Computed values

[GGA-PBEsol] GeSb2Te4 (space group I-4m2): unit cell volume = 430.4 Å³, number of atoms in the cell = 14
[r²SCAN] WPd2Cu (space group Fmmm): unit cell volume (Z = 4) = 225.9 Å³, volume per atom = 14.12 Å³